orthorhombic B5CaF3O7 (space group Cmc2_1) by r²SCAN → Cv(50 K) 30 J/(mol K), Cv(100 K) 80 J/(mol K), Cv(200 K) 158 J/(mol K), Cv(298 K) 218 J/(mol K), Cv(600 K) 320 J/(mol K), Cv(1000 K) 365 J/(mol K)
triclinic NiO10U3 (space group P-1) by r2SCAN+U → Cv(50 K) 52 J/(mol K), Cv(100 K) 134 J/(mol K), Cv(200 K) 232 J/(mol K), Cv(298 K) 279 J/(mol K), Cv(600 K) 326 J/(mol K), Cv(1000 K) 340 J/(mol K)
trigonal CsHNaP (space group P3m1) by r2SCAN+rVV10 → Cv(50 K) 37.2 J/(mol K), Cv(100 K) 60.4 J/(mol K), Cv(200 K) 78.4 J/(mol K), Cv(298 K) 84.8 J/(mol K), Cv(600 K) 90.8 J/(mol K), Cv(1000 K) 94.4 J/(mol K)
monoclinic GeO6Pt2 (space group C2/m) by r2SCAN+rVV10 → Cv(50 K) 19.8 J/(mol K), Cv(100 K) 49.5 J/(mol K), Cv(200 K) 111.6 J/(mol K), Cv(298 K) 154.8 J/(mol K), Cv(600 K) 202.5 J/(mol K), Cv(1000 K) 216.0 J/(mol K)
monoclinic calcium tellurite (CaTeO3) (space group P2_1) by r²SCAN → Cv(50 K) 23.5 J/(mol K), Cv(100 K) 52.0 J/(mol K), Cv(200 K) 83.5 J/(mol K), Cv(298 K) 99.0 J/(mol K), Cv(600 K) 116.5 J/(mol K), Cv(1000 K) 121.5 J/(mol K)
HfSnO3 (space group R-3) by r2SCAN+rVV10 → Cv(50 K) 22.0 J/(mol K), Cv(100 K) 47.5 J/(mol K), Cv(200 K) 82.5 J/(mol K), Cv(298 K) 100.0 J/(mol K), Cv(600 K) 117.5 J/(mol K), Cv(1000 K) 122.0 J/(mol K)
Ba4TeSeS2 (space group P2/m) by r2SCAN+rVV10 → Cv(50 K) 99.2 J/(mol K), Cv(100 K) 160.8 J/(mol K), Cv(200 K) 188.0 J/(mol K), Cv(298 K) 194.4 J/(mol K), Cv(600 K) 198.4 J/(mol K), Cv(1000 K) 199.2 J/(mol K)
RuAsTe (space group P21/c) by r²SCAN → Cv(50 K) 15.3 J/(mol K), Cv(100 K) 43.5 J/(mol K), Cv(200 K) 64.2 J/(mol K), Cv(298 K) 69.9 J/(mol K), Cv(600 K) 73.5 J/(mol K), Cv(1000 K) 74.4 J/(mol K)
orthorhombic Ba3OSi (space group Pnma) by r2SCAN+rVV10 → Cv(50 K) 57.0 J/(mol K), Cv(100 K) 92.0 J/(mol K), Cv(200 K) 114.0 J/(mol K), Cv(298 K) 119.5 J/(mol K), Cv(600 K) 123.5 J/(mol K), Cv(1000 K) 124.0 J/(mol K)
MgGa2SnN4 (space group I-42m) by r²SCAN → Cv(50 K) 16.8 J/(mol K), Cv(100 K) 52.0 J/(mol K), Cv(200 K) 107.2 J/(mol K), Cv(298 K) 143.2 J/(mol K), Cv(600 K) 181.6 J/(mol K), Cv(1000 K) 192.8 J/(mol K)
orthorhombic La3O7Sb (space group Cmcm) by r²SCAN → Cv(50 K) 44 J/(mol K), Cv(100 K) 106 J/(mol K), Cv(200 K) 186 J/(mol K), Cv(298 K) 224 J/(mol K), Cv(600 K) 260 J/(mol K), Cv(1000 K) 268 J/(mol K)
triclinic AgC2N2H4S (space group P-1) by r2SCAN+rVV10 → Cv(50 K) 42 J/(mol K), Cv(100 K) 72 J/(mol K), Cv(200 K) 102 J/(mol K), Cv(298 K) 123 J/(mol K), Cv(600 K) 168 J/(mol K), Cv(1000 K) 200 J/(mol K)
orthorhombic F2Ga2GeO4 (space group Pnma) by r²SCAN → Cv(50 K) 17.1 J/(mol K), Cv(100 K) 61.2 J/(mol K), Cv(200 K) 128.7 J/(mol K), Cv(298 K) 165.6 J/(mol K), Cv(600 K) 205.2 J/(mol K), Cv(1000 K) 216.9 J/(mol K)
hexagonal CmCl3 (space group P6_3/m) by r²SCAN → Cv(50 K) 0.94 k_B per atom, Cv(100 K) 1.98 k_B per atom, Cv(200 K) 2.67 k_B per atom, Cv(298 K) 2.84 k_B per atom, Cv(600 K) 2.96 k_B per atom, Cv(1000 K) 2.98 k_B per atom
orthorhombic Ba2HgS3 (space group Pnma) by r2SCAN+rVV10 → Cv(50 K) 62.4 J/(mol K), Cv(100 K) 106.2 J/(mol K), Cv(200 K) 135.0 J/(mol K), Cv(298 K) 142.8 J/(mol K), Cv(600 K) 147.6 J/(mol K), Cv(1000 K) 148.8 J/(mol K)
monoclinic RbSc5Te8 (space group C2/m) by r2SCAN+rVV10 → Cv(50 K) 155 J/(mol K), Cv(100 K) 260 J/(mol K), Cv(200 K) 321 J/(mol K), Cv(298 K) 336 J/(mol K), Cv(600 K) 346 J/(mol K), Cv(1000 K) 349 J/(mol K)